DFT results

* yttrium molybdenum nitride YMoN3 (P21/m, monoclinic): r2SCAN electron mass (along b) 0.70 m_e, electron mass (at 20° from the normal to the bc plane) 0.93 m_e, electron mass (at 20° from c) 1.9 m_e
* cesium rubidium thallium bromide Cs2Rb3TlBr6 (C2/m, monoclinic): r2SCAN+rVV10 electron mass (along b) 0.41 m_e, electron mass (along c) 0.76 m_e, electron mass (normal to the bc plane) 4.4 m_e
* NdCrS3 (Pnma): r2SCAN electron mass (along b) 0.36 m_e, electron mass (along a) 0.56 m_e, electron mass (along c) 0.82 m_e
* AgAs3O8 (C2/m, monoclinic): r2SCAN electron mass (along b) 0.33 m_e, electron mass (at 15° from [10−1]) 0.49 m_e, electron mass (at 18° from [101]) 0.64 m_e
* cesium actinium titanium sulfide CsAcTiS4 (P21/m, monoclinic): r2SCAN+rVV10 electron mass (along b) 1.2 m_e, electron mass (at 2° from c) 4.0 m_e, electron mass (at 2° from the normal to the bc plane) 9.7 m_e
* FrK5F6 (C2/m): r2SCAN electron mass (at 20° from the normal to the ab plane) 0.49 m_e, electron mass (across that direction) 0.50 m_e
* Si3H (R-3m): r2SCAN+rVV10 electron mass (in the ab plane) 0.21 m_e, electron mass (along c) 18 m_e
* thallium gadolinium sulfide TlGdS2 (P63/mmc, hexagonal): r2SCAN+rVV10 electron mass (in the ab plane) 0.58 m_e, electron mass (along c) 0.73 m_e
* PuCsSbO6 (Imma, orthorhombic): r2SCAN electron mass (along b) 1.6 m_e, electron mass (along a) 1.7 m_e, electron mass (along c) 1.8 m_e
* MnCsICl2 (R-3m, rhombohedral): r2SCAN+U+rVV10 electron mass (in the ab plane) 2.3 m_e, electron mass (along c) 20 m_e
* cesium rubidium palladium fluoride CsRbPdF4 (Pmmm, orthorhombic): r2SCAN electron mass (along b) 3.0 m_e, electron mass (along c) 4.7 m_e
* C16H10BrNO3 (P-1): r2SCAN+rVV10 electron mass (at 3° from a) 1.0 m_e, electron mass (at 16° from the normal to the ac plane) 7.0 m_e, electron mass (at 19° from c) 11 m_e